Computed values

At the PBEsol level, TiIn4N5 (I-4m2) shows a wavenumber of the lowest-lying optical phonon at the Brillouin zone centre (negative if imaginary) of 68.53 1/cm.
At the PBEsol level, HfIr4Al3 (P4/mmm) shows a wavenumber of the lowest-lying optical phonon at the Brillouin zone centre (negative if imaginary) of 87.88 1/cm, a 300 K lattice-scattering resistivity in the basal plane of 14.07 μΩ cm, a ρ$_c$ (phonon-limited, 300 K) of 5.047 μΩ cm, an EPC constant λ of 0.277 and an electron MFP at room temperature of 22.33 nm.
According to PET-OMat-S (machine-learned potential), intermetallic CdCo$_3$Al$_2$ (P4/mmm, No. 123) has a wavenumber of the lowest-lying optical phonon at the Brillouin zone centre (negative if imaginary) of 115.7 1/cm.
At the SevenNet-0 (machine-learned potential) level, intermetallic Hf$_4$Pt$_3$Pd (Pm, No. 6) shows a wavenumber of the lowest-lying optical phonon at the Brillouin zone centre (negative if imaginary) of 37.72 1/cm.
According to MACE-MPA-0 (machine-learned potential), zirconium platinum oxide (ZrPtO$_4$) (I4$_1$md, No. 109) has a wavenumber of the lowest-lying optical phonon at the Brillouin zone centre (negative if imaginary) of 85.31 1/cm.
According to PBEsol, MoPt2-type Ni$_2$Cr has a wavenumber of the lowest-lying optical phonon at the Brillouin zone centre (negative if imaginary) of 192.9 1/cm.
At the PBEsol level, strontium lanthanum silicide (SrLaSi$_2$) (Cmcm, No. 63) shows a wavenumber of the lowest-lying optical phonon at the Brillouin zone centre (negative if imaginary) of 80.67 1/cm, an EPC constant λ of 0.296 and an electron MFP at room temperature of 5.913 nm.
According to HSE12s, LiLaSTe (R-3m, No. 166) (under biaxial strain of +1.5% in the (10-10) plane) has a wavenumber of the lowest-lying optical phonon at the Brillouin zone centre (negative if imaginary) of 53.14 1/cm.
According to r2SCAN, Sn$_3$HfS$_7$Se (R3m, No. 160) has a wavenumber of the lowest-lying optical phonon at the Brillouin zone centre (negative if imaginary) of 41.50 1/cm, a Tr(κ$_L$)/3 at room temperature of 3.389 W m-1 K-1, a κ$_{lat}$ ⊥ c at room temperature of 2.979 W m-1 K-1, a κ$_L$ along the c axis at room temperature of 4.208 W m-1 K-1 and an average κ$_L$ at room temperature (isotopically pure) of 3.416 W m-1 K-1.
According to HSE12, intermetallic Mg$_2$Zr$_2$Hg (I4/mmm, No. 139) has a wavenumber of the lowest-lying optical phonon at the Brillouin zone centre (negative if imaginary) of 88.86 1/cm.
At the optPBE-vdW level, ZrTi2Ru (P4mm) shows a wavenumber of the lowest-lying optical phonon at the Brillouin zone centre (negative if imaginary) of 127.0 1/cm.
At the PBEsol level, half-Heusler PtTiGe (F-43m, No. 216) (P = 12 GPa) shows a wavenumber of the lowest-lying optical phonon at the Brillouin zone centre (negative if imaginary) of 224.4 1/cm, a Tr(κ$_L$)/3 at room temperature of 41.19 W m-1 K-1 and an average κ$_L$ at room temperature (isotopically pure) of 42.44 W m-1 K-1.
According to rVV10, TiAs2O6H2 (P-3) (on the lattice of TiAs2O6F2) has a wavenumber of the lowest-lying optical phonon at the Brillouin zone centre (negative if imaginary) of 92.55 1/cm.
According to AM05, vanadium carbide (VC$_2$) (P6/mmm, No. 191) (with the lattice vectors of VB$_2$) has a wavenumber of the lowest-lying optical phonon at the Brillouin zone centre (negative if imaginary) of -449.4 1/cm.
According to rVV10, AcNaSbH (P-6m2, No. 187) (uniaxial strain ε = +2% along [0001]) has a wavenumber of the lowest-lying optical phonon at the Brillouin zone centre (negative if imaginary) of 57.26 1/cm.
At the r2SCAN level, RbHgGaF6 (P312) shows a wavenumber of the lowest-lying optical phonon at the Brillouin zone centre (negative if imaginary) of 35.37 1/cm.
At the PET-MAD-S 1.6 (machine-learned potential) level, intermetallic WAu (Cmme, No. 67) (with the lattice vectors of NbAu) shows a wavenumber of the lowest-lying optical phonon at the Brillouin zone centre (negative if imaginary) of -60.01 1/cm.
At the MACE-MPA-0 (machine-learned potential) level, titanium aluminum vanadium carbide (TiAlV$_2$C$_4$) (C2/m, No. 12) shows a wavenumber of the lowest-lying optical phonon at the Brillouin zone centre (negative if imaginary) of 148.5 1/cm.
At the r2SCAN level, magnesium molybdenum nitride (MgMoN$_2$) (P6$_3$/mmc, No. 194) (uniaxial strain ε = +1% along [0001]) shows a wavenumber of the lowest-lying optical phonon at the Brillouin zone centre (negative if imaginary) of 120.0 1/cm, an average ε$_∞$ of 11.08 and a direction-averaged n(0) of 3.329.
At the LDA level, intermetallic V$_3$Cu (Pm-3n, No. 223) (remark: doubtful) shows a wavenumber of the lowest-lying optical phonon at the Brillouin zone centre (negative if imaginary) of 148.6 1/cm.
According to PBEsol, orthorhombic B19 NiTi (remark: doubtful: it relaxed to a cell whose proportions differ from the given one's by over 8%) has a wavenumber of the lowest-lying optical phonon at the Brillouin zone centre (negative if imaginary) of 110.3 1/cm.
According to PBEsol, CuHg2AlSe4 (I-42m) has a wavenumber of the lowest-lying optical phonon at the Brillouin zone centre (negative if imaginary) of 34.61 1/cm.
According to PBEsol, barium calcium lanthanum oxide (BaCaLa$_2$O$_5$) (Immm, No. 71) has a wavenumber of the lowest-lying optical phonon at the Brillouin zone centre (negative if imaginary) of -160.8 1/cm, an average ε$_∞$ of 4.601 and a direction-averaged n(0) of 2.145.
According to PET-OMAD-S+D3(BJ) (machine-learned potential), Hg$_3$Cd$_2$S$_2$Te$_3$ (R3m, No. 160) has a wavenumber of the lowest-lying optical phonon at the Brillouin zone centre (negative if imaginary) of 10.35 1/cm.